r2SCAN+rVV10 predicts that the (10-11) Ca9Bi3N2 surface [P-3m1] (Ca6N2-terminated, with Ca beneath) has a work function of 3.28 eV. r²SCAN gives the (310) surface of Ti3Co5B2 [P4/mbm] (ending in half a plane of Co over CoB, Ti, Ti, Ti2Co2B2, Ti, Ti, CoB, 2 Co, 2 Co, 2 Co, CoB, Ti, Ti, Ti2Co2B2, Ti, Ti, CoB, 2 Co and 2 Co) a work function of 4.26 eV. r²SCAN gives the (0001) HoV6Sn6 surface [P6/mmm] (Sn-terminated, with 3 V beneath) a work function of 4.91 eV. r²SCAN predicts that the (0001) surface of La2AlI3 [P-3m1] has a work function of 3.58 eV. PBEsol predicts that the (0 4 1) Sc3Te surface [Cmcm] has a work function of 3.54 eV. r²SCAN predicts that the (0 1 2) ThFeAl4 surface [Pmma] has a work function of 4.06 eV. r²SCAN gives the (1 0 1) beta-MoNi4 surface (6.0 Å film) a work function of 4.79 eV. r²SCAN predicts that the (101) surface of MgNi2O4 [I41/a] (ending in 2 O over 3 Ni) has a work function of 6.89 eV. r²SCAN gives the (101) surface of Zr2NbZn [P4/mmm] (ending in Zr over Zn) a work function of 3.36 eV. In experiments on TiSi2 (Fddd), the work function is 3.95 eV. PBEsol predicts that the (1 5 1) C49 TiSi2 surface has a work function of 4.36 eV. PBEsol gives the (11-20) surface of Ag5Cu3 [R3m] (7.0 Å film) a work function of 4.34 eV. r²SCAN gives the (1 2 1) TaBeGa surface [Imma] a work function of 4.36 eV. r2SCAN+rVV10 gives the (001) surface of La4ThBi5 [I4/m] a work function of 3.45 eV. PBEsol predicts that a (100) film of Y2Mo2Ge2C (about 9 Å thick (on the ordered crystal's own axes), with W for the outermost Mo) has a work function of 3.73 eV. r²SCAN predicts that the (001) surface of SrRh2B2N [I4/mmm] (ending in B over 2 Rh) has a work function of 5.22 eV. r²SCAN gives the (11-21) Ti4Al3 surface [P6/mmm] a work function of 4.13 eV. r²SCAN predicts that the (10-10) NdNiAl surface [P-62m] (Nd-terminated, with Ni beneath) has a work function of 2.65 eV. HSE06 predicts that the (1 0 0) CaRhSb2 surface [P4/nmm] (6.5 Å film) has a work function of 4.21 eV. r2SCAN+rVV10 predicts that the (3 3 1) CaAu2In surface [Fm-3m] has a work function of 3.84 eV. PBEsol+U predicts that the (100) surface of PrRh2Si2 [I4/mmm] (6.1 Å film) has a work function of 4.00 eV. r²SCAN gives the (1 0 1) Co7Ge3 surface [C2/m] a work function of 4.67 eV. r2SCAN+rVV10 predicts that the (0 0 1) Sb2OSe2 surface [P4/nmm] has a work function of 4.47 eV. r²SCAN gives the (0 1 1) Ti4O surface [Pmmm] (terminated by 2 Ti, with Ti2O2 beneath) a work function of 3.77 eV. r²SCAN gives the (1 0 5) Y3AsSe2 surface [Immm] a work function of 2.54 eV.